{"compound": "CuZn4Te4O12Cl2", "space_group": "#2", "method": "r2SCAN+U", "net magnetic moment [μB/formula unit]": 1.00}
{"compound": "GaKF3", "space_group": "#166", "method": "r2SCAN+rVV10", "net magnetic moment [μB/formula unit]": 0.00}
{"compound": "Ta7C3", "space_group": "#12", "method": "r2SCAN meta-GGA", "net magnetic moment [μB/formula unit]": 0.00}
{"compound": "Na2ZnGe", "space_group": "Cmcm", "method": "r2SCAN meta-GGA", "net magnetic moment [μB/formula unit]": 0.00}
{"compound": "Ir3Ce2Ge5", "space_group": "#72", "method": "r2SCAN meta-GGA", "net magnetic moment [μB/formula unit]": 0.00}
{"compound": "(NO2)2(S3O10)", "space_group": "Cc", "method": "r2SCAN+rVV10", "net magnetic moment [μB/formula unit]": 0.00}
{"compound": "Heusler SnRh2Mn", "space_group": "#225", "method": "GGA-PBE", "remark": "other calculations of this phase find no net moment", "net magnetic moment [μB/formula unit]": 4.71}
{"compound": "CdSeO3", "space_group": "Pnma", "method": "r2SCAN meta-GGA", "net magnetic moment [μB/formula unit]": 0.00}